First-principles data

DFT-r2SCAN predicts that Rb4NaHg3F12 (Im-3m) has a G-modulus of 15.7 GPa, a Young's modulus of 42.5 GPa, a negative ratio of transverse to axial strain of 0.35, a calculated density of 5.54 g/cc, a bulk modulus (K) of 47.7 GPa and a universal anisotropy factor A_U of 0.45.
TASK gives Cd4HgS4Te (Imm2) an electron band mass of 0.17 m_0.
r²SCAN+rVV10 predicts that LaAgSe2 (P21/c, #14) (temperature: 300 K) has a third- to second-order force ratio F_3/F_2 in percent at classical thermal displacements of 22, a percentage of the inverse lifetime of heat-carrying phonons due to four-phonon collisions of 12 and a coherence contribution to lattice thermal conductivity in percent of 22.
r²SCAN+rVV10 with dielectric-dependent hybrid r²SCAN band edges gives cubic CdSe(100)/zinc-blende ZnTe(100), fit 2 a ΔE_v (CdSe relative to ZnTe) of -0.93 eV. Experiment gives the interface of ZnTe with CdSe a valence band offset of 0.7 eV (ZnTe's edge is the higher, derived from conduction offset and gaps).